DFT results

Calculations on body-centered cubic elemental silver with PET-OMat-S (machine-learned potential) yield a cell volume V of 35.81 Å³ and a number of atoms in the cell of 2. With vdW-DF-cx, we obtain for AsTe in No. 12 a cell volume V (8 atoms) of 217.0 Å³ and a volume per atom of 27.13 Å³. With PBE, we obtain for NaTaN$_{2}$ (sodium tantalum nitride) in No. 166 a cell volume V (hexagonal axes, 12 atoms) of 170.8 Å³. With PET-OMAD-S (machine-learned potential), we obtain for intermetallic GaSn in No. 187 a cell volume V of 45.32 Å³, a number of atoms in the cell of 2 and a volume per atom of 22.66 Å³. With HSE06, we obtain for CaPbSeO$_{6}$ in No. 149 a cell volume V (9 atoms) of 118.3 Å³ and a volume per atom of 13.14 Å³. With r2SCAN+rVV10, we obtain for Sc2SbTe in R-3m a cell volume V (hexagonal axes) of 302.6 Å³ and a number of atoms in the cell of 12. With MS2, we obtain for vysotskite (PdS) in P42/m a cell volume V of 276.8 Å³, a number of formula units Z of 8 and a volume per atom of 17.30 Å³. With LDA, we obtain for KLiAl2Si2 in P4mm a cell volume V of 130.0 Å³, a number of formula units Z of 1 and a volume per atom of 21.66 Å³. Calculations on marcasite-type ruthenium diarsenide in No. 58 with AM05 yield a cell volume V of 98.80 Å³ and a number of atoms in the cell of 6. Calculations on Pb$_{3}$GeS$_{3}$Se in No. 160 with PBEsol yield a cell volume V (hexagonal axes, 24 atoms) of 589.3 Å³ and a volume per atom of 24.55 Å³. Calculations on intermetallic La$_{12}$Co$_{5}$In in No. 71 with r2SCAN yield a cell volume V (36 atoms) of 1030 Å³ and a volume per atom of 28.61 Å³. With r2SCAN+rVV10, we obtain for intermetallic Li$_{7}$Sn$_{2}$ in No. 65 a cell volume V of 636.4 Å³ and a number of atoms in the cell of 36. Calculations on A15 Mo$_{3}$Ge in No. 223 with vdW-DF-cx yield a cell volume V of 118.3 Å³, a number of formula units Z of 2 and a volume per atom of 14.79 Å³. Calculations on GeSi$_{8}$C in No. 160 with GFN1-xTB (tight binding) yield a cell volume V (hexagonal axes) of 598.8 Å³ and a number of atoms in the cell of 30. Calculations on SrNdNiO$_{4}$ (strontium neodymium nickel oxide) in No. 107 with PBE yield a cell volume V (Z = 2) of 179.9 Å³. With SevenNet-0+D3(BJ) (machine-learned potential), we obtain for GaAlO$_{3}$ (gallium aluminum oxide) in No. 148 a cell volume V (hexagonal axes) of 277.5 Å³ and a number of atoms in the cell of 30. Calculations on HfZrPd2 in Pmmm with PET-OMAD-S (machine-learned potential) (remark: doubtful) yield a cell volume V of 71.83 Å³ and a number of atoms in the cell of 4. Calculations on zinc tungstate (ZnWO$_{4}$) in No. 13 with HISS yield a cell volume V (Z = 2) of 130.4 Å³ and a volume per atom of 10.87 Å³. With PBEsol, we obtain for CdZnO$_{2}$ (cadmium zinc oxide) in No. 194 a cell volume V of 121.3 Å³, a number of formula units Z of 2 and a volume per atom of 15.17 Å³. Calculations on Ge$_{3}$S$_{2}$Se in No. 164 with r2SCAN yield a cell volume V (6 atoms) of 122.8 Å³. Calculations on Pb$_{2}$Si$_{3}$C$_{3}$Sn$_{2}$ in No. 160 with LDA yield a cell volume V (hexagonal axes) of 529.7 Å³ and a number of formula units Z of 3. Calculations on CeFeGe$_{3}$ (cerium iron germanide) in No. 107 with LDA yield a cell volume V of 171.7 Å³ and a number of formula units Z of 2. With rigid-ion Morse (force field), we obtain for calcium tin oxide (CaSnO$_{3}$) in No. 148 a cell volume V (hexagonal axes, 30 atoms) of 401.2 Å³. Calculations on SrSn5 in P6/mmm with mBEEF yield a cell volume V of 168.8 Å³, a number of formula units Z of 1 and a volume per atom of 28.14 Å³.